First-principles data

r²SCAN predicts that BaCuMg2S4 (Cmcm, orthorhombic) has a states at the Fermi level of 0.52 per eV per atom. r²SCAN gives Ti4Ta4Nb3 (C2/m, monoclinic) a states at the Fermi level of 1.25 per eV per atom. r²SCAN gives NbCoNiZn (F-43m, cubic) a states at the Fermi level of 0.18 per eV per atom. r²SCAN predicts that CrNiRh2 (P4/mmm, tetragonal) has a states at the Fermi level of 0.96 per eV per atom.